Simulation summary

orthorhombic TlAcFe$_{2}$O$_{6}$ (thallium actinium iron oxide) in Imm2, No. 44 by r2SCAN+U shifted to the HSE06 gap -> refractive index along the a axis at 589 nm 2.59, refractive index at 589 nm for light polarized along b 2.62, index of refraction for c-polarized light (589 nm) 2.68
orthorhombic AgBiSCl$_{2}$ in Cmcm, No. 63 by r2SCAN -> lattice vibrational free energy at 50 K 23 meV atom⁻¹, lattice vibrational free energy at 100 K 16 meV atom⁻¹, lattice vibrational free energy at 200 K -12 meV atom⁻¹, lattice vibrational free energy at 298 K -50 meV atom⁻¹, lattice vibrational free energy at 600 K -212 meV atom⁻¹, lattice vibrational free energy at 1000 K -487 meV atom⁻¹
Cs2ReO3Cl3 in Pnma, (100) surface, ending in Cs over O by r2SCAN+rVV10 -> filled surface-state level above E$_{v}$ 0.30 eV, average surface stress (f$_{xx}$ + f$_{yy}$)/2 (positive in tension) 0.1 N/m
monoclinic iron(II) titanate in Cc, No. 9 by r2SCAN+U -> modulus of elasticity in shear 72 GPa, Young's modulus E 190 GPa
Ba3Ge2N2 in P21/m by r2SCAN+rVV10 (remark: without LO-TO splitting) -> highest phonon wavenumber at q = 0 (without LO–TO splitting) 631 cm-1
beta1-Cu3Al in Fm-3m, -1.5% uniaxial strain along [111] by r2SCAN -> theoretical bandgap 0.00 eV
BN on WSeTe by r2SCAN+rVV10 -> binding energy E$_{b}$ 16.9 meV Å⁻², separation between the two sheets 3.68 Å, interface dipole Δ -0.187 eV
rhombohedral intermetallic Pt$_{4}$Au in R$\bar{3}$m, No. 166 by PET-OMAD-S (machine-learned potential) (remark: without LO-TO splitting) -> highest phonon wavenumber at q = 0 (without LO–TO splitting) 183 cm-1
tetragonal magnesium scandium selenide in I$\bar{4}$2m, No. 121 by GAM -> electron effective mass 2.32 mₑ
tetragonal Mg$_{2}$As (magnesium arsenide) in I4/mmm, No. 139 by r2SCAN (remark: metallic, and in good metals electrons carry most of the heat) -> Pugh ratio (K/G) 1.66, P-wave velocity V$_{P}$ 5.60 km s⁻¹, shear-wave speed c$_{s}$ 3.24 km s⁻¹, mean acoustic wave velocity 3.60 km s⁻¹, Debye temperature 397 K, κ$_{min}$ 0.93 W/(m K)
ThCr2Si2-type BaPd$_{2}$As$_{2}$ by MS2 -> heat of formation -0.78 eV per atom
cubic gallium antimonide, Te atom occupying a Sb lattice site next to a Sb vacancy by r2SCAN (remark: the host may rearrange around Te_Sb–v_Sb(+2); Te_Sb–v_Sb can rearrange into a lower defect; v_Sb can rearrange into a lower defect) -> E$_{bind}$ for (Te$_\text{Sb}$–V$_\text{Sb}$)$^{••}$ from Te$_\text{Sb}^{•}$ + V$_\text{Sb}^{•}$ (positive means attraction) 0.02 eV
orthorhombic SiSeO in I2$_{1}$2$_{1}$2$_{1}$, No. 24 by HSE06 -> theoretical bandgap 3.71 eV
CaPt2Zn2 in I4/mmm by r2SCAN -> first-neighbor distance r(Pt–Zn) 2.46 Å, first-neighbor distance r(Ca–Zn) 3.11 Å
monoclinic BaYAuTe$_{3}$ (barium yttrium gold telluride) in P2$_{1}$/m, No. 11 by r2SCAN+rVV10 shifted to the HSE06 gap -> zero-frequency electronic refractive index 2.92, ε$_{∞}$ 8.50, n at 589 nm 3.36, optical birefringence (λ → ∞) 0.116, birefringence at 589 nm 0.157, absorption threshold for vertical transitions at α = 1 μm⁻¹ 1.49 eV
chalcopyrite MgGeP$_{2}$ (001)/tetragonal CdGeAs$_{2}$ (100) heterojunction by r2SCAN+rVV10 with dielectric-dependent hybrid r2SCAN band edges (remark: not checked against measurements) -> valence-band offset (MgGeP$_{2}$ minus CdGeAs$_{2}$) -0.77 eV, conduction-band offset (MgGeP$_{2}$ minus CdGeAs$_{2}$) 1.04 eV
film of L21 Co$_{2}$MnSn (110) on cubic AlAs (110) by r2SCAN+rVV10 (remark: this method failed a lab check: work of separation) -> interface separation energy 1.98 J/m^2
cubic zinc telluride in F$\bar{4}$3m, No. 216 by r2SCAN+D3 -> heat of formation -0.53 eV per atom; vs measured: formation enthalpy = -28.1 kcal/mol (298 K)
K2Ga3 in I4/mmm by HSE06 -> theoretical smallest direct gap 0.86 eV, theoretical E$_{g}$ (with SOC) 0.72 eV
orthorhombic intermetallic Hf$_{5}$TiIn$_{6}$ in Immm, No. 71 by r2SCAN -> Ti-projected spin moment magnitude from a calculation with spin-orbit coupling 0.76 μB
trigonal Tl$_{3}$Cu$_{2}$MnBr$_{9}$ (thallium copper manganese bromide) in P$\bar{3}$m1, No. 164 by r2SCAN+U+rVV10 -> first-neighbor distance r(Cu–Br) 2.53 Å, first-neighbor distance r(Mn–Br) 2.59 Å, first-neighbor distance r(Tl–Br) 3.57 Å
monoclinic palladium sulfate in C2/c, No. 15, T = 300 K by r2SCAN -> cubic anharmonic force as a percentage of the harmonic force at classical thermal displacements 14, % of heat-carrying phonon scattering from 4ph processes 31, 100 × κ$_{C}$/(κ$_{P}$ + κ$_{C}$) 3
monoclinic YCuSe$_{2}$ (yttrium copper selenide) in C2/m, No. 12, Br atom occupying a Se lattice site, 4i site at (0.38, 0, 0.71), under the growth conditions most favorable for the defect by r2SCAN with HSE06 band edges -> formation energy ΔE$_{f}$ with the Fermi level at the center of the bandgap 1.09 eV
tetragonal intermetallic WMnRh$_{2}$ in I4/mmm, No. 139 by r2SCAN -> principal component of the electric field gradient at the tungsten site 0.76 ×10²¹ V/m², electric field gradient asymmetry η at the tungsten nucleus 0.00, principal component of the electric field gradient at the manganese site 2.05 ×10²¹ V/m², electric field gradient asymmetry η at the manganese nucleus 0.00, Mn quadrupolar coupling constant C$_{Q}$ (absolute value) 16.4 MHz, highest Mn NQR frequency 4.91 MHz
t-selenium, biaxially strained by -1.5% in the (10$\bar{1}$0) plane by vdW-DF2 -> lowest Γ-point phonon frequency excluding acoustic modes (imaginary reported as negative) 94.76 cm-1
zinc-blende ZnSe, Al atom occupying a Zn lattice site, in the growth limit that most favours this defect by r2SCAN with HSE06 band edges -> formation energy ΔE$_{f}$ with the Fermi level at the center of the bandgap -0.31 eV
monoclinic intermetallic Fe$_{4}$RhIr in C2/m, No. 12 by r2SCAN -> density of states at the Fermi energy 0.50 per eV per atom
monoclinic NaScAs$_{2}$O$_{7}$ in C2, No. 5 by r2SCAN -> mean on-site force constant Φ$_{ii}$ of Na 60 N/m, mean on-site force constant Φ$_{ii}$ of Sc 254 N/m, mean on-site force constant Φ$_{ii}$ of As 788 N/m, mean on-site force constant Φ$_{ii}$ of O 279 N/m
trigonal intermetallic Sr$_{6}$NiPt in P$\bar{3}$1c, No. 163 by r2SCAN -> heat of formation -0.26 eV per atom
orthorhombic strontium indium sulfide in Fddd, No. 70, In vacancy, 32h position, fractional coordinates 0.09, 0, 0.95 by r2SCAN+rVV10 with HSE06 band edges (remark: further charges may be stable) -> no. of unpaired electrons for defect charge +3 0.00, no. of unpaired electrons for defect charge +2 1, no. of unpaired electrons for defect charge +1 0.00, no. of unpaired electrons for defect charge -1 0.00, no. of unpaired electrons for defect charge -2 1, no. of unpaired electrons for defect charge -3 0.00
orthorhombic USSe in Pnma, No. 62 by rev-vdW-DF2 (remark: doubtful: it includes the strain energy of another functional's geometry) -> heat of formation -1.39 eV per atom
monoclinic intermetallic AgZnGa$_{6}$ in C2/m, No. 12 by r2SCAN -> average Bader volume per Ag atom 20.2 Å^3, average Bader volume per Zn atom 16.0 Å^3, average Bader volume per Ga atom 18.3 Å^3